Computed values

At the DFT (r2SCAN) level, Ag1 Bi2 F1 Se3 (P2₁/m) shows an energy separation ΔE to the next valence band of 0.11 eV.
At the r2SCAN+rVV10 level, C₁₁H₁₃ClN₂O (P-1) shows an energy separation ΔE to the next valence band of 0.12 eV.
At the r2SCAN+rVV10 level, K1 Sb2 Se6 Th1 (P2₁/c) shows an energy separation ΔE to the next valence band of 0.00 eV.
At the r2SCAN+rVV10 level, C₈H₁₈N₂O₉ (P2/c) shows an energy separation ΔE to the next valence band of 0.00 eV.
At the r2SCAN+rVV10 level, Cs1 I4 Tl1 (P2₁/c) shows an energy separation ΔE to the next valence band of 0.00 eV.
According to r2SCAN+rVV10, NaCa2YCl8 (P2/m) has an energy separation ΔE to the next valence band of 0.07 eV.
At the DFT (r2SCAN) level, Na5LuW4O16 (I41/a) shows an energy separation ΔE to the next valence band of 0.00 eV.
According to r2SCAN+rVV10, TlIn4I5 (R-3m) has an energy separation ΔE to the next valence band of 0.33 eV.
According to r2SCAN+rVV10, C6H5AlO6P2 (P21/c) has an energy separation ΔE to the next valence band of 0.00 eV.
At the DFT (r2SCAN) level, O3 Si1 Zn1 (Ibam) shows an energy separation ΔE to the next valence band of 0.00 eV.
At the r2SCAN+rVV10 level, Sc2 Se4 Sr1 (Cmcm) shows an energy separation ΔE to the next valence band of 0.00 eV.
At the r2SCAN+rVV10 level, Br2 Pd1 Se6 (P-1) shows an energy separation ΔE to the next valence band of 0.35 eV.